* HfNi₄P₂ (P4₂/mnm): r2SCAN mean Bader charge on hafnium atoms 1.83 e, mean Bader charge on nickel atoms -0.03 e, mean Bader charge on phosphorus atoms -0.85 e
* MgHgSi₂P₄ (I4̄): AMSET without the carriers' screening of phonons (r2SCAN's bands fitted to HSE06's, with spin-orbit coupling) p-type carrier mobility at 900 K computed with AMSET 8 cm2/V·s, (S²σ)_max for hole doping (AMSET, T = 900 K) 28.6 μW/(cm K²), Seebeck coefficient calculated with AMSET at 900 K and a hole concentration of 10¹⁹ cm⁻³ 585 uV/K, peak p-type ZT at 900 K with an assumed lattice thermal conductivity 1.57, AMSET hole mobility along the second-best axis at 900 K 8 cm2/V·s, 1/τ_POP (holes, pure crystal, 900 K) 166.8 per ps
* Na₃AlP₂ (Ibam): r2SCAN splitting of the top two valence bands 0.16 eV
* pyrite-type NiAs2 (Pa-3): r2SCAN mass density 7.29 g/cm3, energy relative to the most stable decomposition products 18 meV atom⁻¹, cohesion energy 3.73 eV per atom, density of states at the Fermi level 0.22 per eV per atom; vs measured: density = 7.24 g/cm³ (pyrite, 298 K)
* FeNi₃B₂ (Fmm2): HISS (remark: not the ground state) net spin moment 0.6 μB per atom
* SrGdAgSe₂S (Cmcm): r2SCAN+rVV10 mean Bader charge on silver atoms 0.15 e, mean Bader charge on strontium atoms 1.55 e, mean Bader charge on gadolinium atoms 1.86 e, mean Bader charge on selenium atoms -1.18 e, mean Bader charge on sulfur atoms -1.20 e
* Mg2VPN4 (Fmm2): PBEsol mass density 3.509 g/cm3, mean nearest-neighbour (NN) spacing 1.806 Å, cell parameter a 6.253 Å, b-axis lattice constant 6.256 Å, cell length c 9.026 Å, mean V-site bond distance (CN = 4) 1.954 Å
* NaLiFe2Sn4O12 (C2): r2SCAN+U bulk modulus 80 GPa
* F4̄3m BeTe(110) with a Pm3̄m NbIr₃(110) overlayer: r2SCAN+rVV10 with HSE06 band edges (remark: this method failed a lab check: a barrier's change between two metals on one substrate) electron Schottky barrier 0.837 eV, hole Schottky barrier 1.55 eV
* Ta₅Ni₄P₄ (100) (I4/m), top layer P, then Ta: r2SCAN work function φ 4.3 eV
* Ni₂Fe₁₀O₁₅(SeO₃)₂ (R32): r2SCAN+U+rVV10 formation energy from the elements -1.5 eV per atom
* 2H-lead iodide: HSE06 calculated band gap Eg 2.9 eV; vs measured: band gap = 2.53 eV (2H)
* double perovskite La₂MgSnO₆, calculated at 300 K: r2SCAN cutoff frequency for 50% of the phonon heat transport in 100 nm grains 63 1/cm, cutoff frequency for 90% of the phonon heat transport in 100 nm grains 266 1/cm
* B₃N₂As (P3m1), under 2 GPa pressure: LAK cell volume per atom 8 Å3/atom
* LaY₂Pd₉ (P4/mmm), Cu_Pd (site 2 of 4), 1 of 18 replaced: MACE-MPA-0 (machine-learned potential) energy of substitution 0.7 eV
* Ti₂N₂S (010) (Cmc2₁), film 8.9 angstroms in thickness: HSE06 calculated band gap Eg 2.6 eV